Computed values

| Crystal | Space group | Case | Method | Remark | Result |
|---|---|---|---|---|---|
| TlNiF₆ | P1̄ | - | r2SCAN+U | - | μ0M 0.11 T |
| Ba₃BiO | Pm3̄m | Ge incorporated on the Bi sublattice, 1 in 8 | r2SCAN+SOC | doubtful | density of states within about 0.4 eV of the Fermi energy 0.564 states/eV per atom |
| NaHg₂ | P6/mmm | - | DFT-r2SCAN | - | CIE 1976 lightness 83; a* coordinate in CIELAB color space 1; yellowness (b*) 11; CIE 1976 a,b chroma 11 |
| La₂Pd₂Pt | Immm | - | DFT-r2SCAN | - | position of the reflectivity dip 470 nm; R at the reflectance dip 40 % |
| SrV₂O₅ | Pmmn | - | r2SCAN+U+rVV10 | - | net magnetization 0.00 μ_B/atom |
| ScAu₄ | C2/m | - | PBEsol+SOC | - | density of states within about 0.4 eV of the Fermi energy 0.263 states/eV per atom |
| Ti₆CuZn₅ | Cmmm | - | DFT-r2SCAN | - | Cu-site Vzz -1.70 ×10²¹ V/m²; asymmetry parameter η of the Cu EFG tensor 0.06; magnitude of the Cu quadrupole coupling constant 9.05 MHz; highest-frequency Cu NQR line 4.53 MHz |
| Nb₃SeI₃Br₄ | P3m1 | at 600 K | r2SCAN+rVV10 | - | Λ_median of heat-carrying phonons 22 nm; median speed of heat-carrying phonons 1.9 km/s; κ-weighted median phonon relaxation time 11 ps |
| MoCrSi | Pnma | u: 6.5, double counting: fixed, bands: r2scan, kelvin: 600 | r2SCAN+DMFT at 600 K with U = 6.5 eV and a fixed double counting | - | DMFT magnetic-ion character of the band-edge states (lesser of the two edge values, 0 if there is no gap or a broad band defines it) 0.00 % |
| Mg₄PdPtSi₂ | P6̄m2 | - | DFT-r2SCAN | - | shear modulus μ 61.8 GPa; Young's modulus (Y) 153 GPa; Poisson's ratio ν 0.24; calculated density 5.57 g cm⁻³; incompressibility K 94.4 GPa; elastic anisotropy index Aᵁ 0.25 |
| Sn3(P2O7)2 | P21/c | - | r2SCAN shifted to the HSE06 gap | - | principal refractive index at 589 nm (axis inclined 22° to c) 1.76; refractive index n along [010] at λ = 589 nm 1.76; RI at 589 nm (vibration direction 39° from a) 1.77 |
| Eu₂Si₅N₈ | Pmn2₁ | - | DFT-r2SCAN | - | effective mass of electrons 1.30 m_0 |